First-principles data

formula; space group; method; electrons per atom (filled shells, S 3p); band centre from the valence band top (filled shells, S 3p) [eV]
ordered Mg0.4Cd0.6Te0.2S0.8; I-4m2; r²SCAN+rVV10; 5.3; -2.78